Calculations on Al3Au4Ca2Ge (P-4m2) with r²SCAN yield a states at the Fermi level of 0.36 per eV per atom. Calculations on BaSr3Ir4 (Pm) with r²SCAN yield a density of states within about 0.4 eV of the Fermi level of 0.500 states/eV per atom and an energy of mixing from BaIr and SrIr in the Pnma structure of 4.322 meV/atom.